Calculated properties

r²SCAN shifted to the HSE06 gap predicts that Ag3InF6 (silver indium fluoride) (space group R-3c) has a n(0) of 1.62, a high-frequency relative permittivity of 2.64, a real refractive index (589 nm) of 1.65, a zero-frequency electronic birefringence Δn(0) of 0.003, a birefringence at 589 nm of 0.008 and an Abbe coefficient of 31.